With r2SCAN+rVV10, we obtain for orthorhombic SrSn (010) on top of cuprite Cu2O (111) a shortest distance across of 2.35 Å and an interface dipole of -1.97 eV.
With DFT-r2SCAN, we obtain for Mn2NiSn3 (Cmmm) a states at Fermi level with spin-orbit coupling of 0.56 per eV per atom.
Calculations on cesium palladium selenide (Cs2Pd3Se4) (Fmmm, #69) with r2SCAN+rVV10 yield a hole mass (along b) of 1.1 m_e, a hole mass (along a) of 2.7 m_e and a hole mass (along c) of 3.3 m_e.
With r2SCAN+rVV10, we obtain for Al2O3-La2O3-ZnO glass (molar ratio 45.1:31.9:23) (remark: a learned potential made the glass) a density of 4.743 g/cm³, a Young's modulus of 88.339 GPa, a mean coordination of the cations of 5.161, a mean bond length of 2.152 Å and a formation energy of -3.248 eV/atom.